Simulation summary

Within r²SCAN+rVV10, CuAl(11-2)/cubic C(110) is found to have a shortest interatomic distance across the interface of 2.03 angstrom.
Within DFT (PBEsol), Al3CoNi2 in P4/mmm, No. 123 is found to have an electronic density of states near the Fermi level (within about 0.2 eV) of 0.488 states/eV per atom.